SCAN run on tetragonal zinc cadmium oxide ZnCdO₂ [#123] finished: conventional cell volume = 46.40 Å³, number of formula units Z = 1